Calculated properties

## RuRh4Pt5 (space group P4/mmm, No. 123)
r²SCAN results
spin polarisation at Fermi level: 6 %

## MgAgAs-type ErPdSb
OFR2 results
volume: 23 Å³ per atom

## Na2PtO2 (space group Immm, No. 71), electrons in the conduction band
r2SCAN with spin–orbit coupling results
Seebeck coefficient at 600 K (doping 1e+18 per cm³): -733 μV/K
Seebeck coefficient at 600 K (doping 1e+19 per cm³): -535 μV/K
Seebeck coefficient at 600 K (doping 1e+20 per cm³): -340 μV/K
Seebeck coefficient at 600 K (doping 1e+21 per cm³): -164 μV/K

## Ti8VGa2 (space group Immm, No. 71)
r²SCAN results
formation energy: -0.2 eV per atom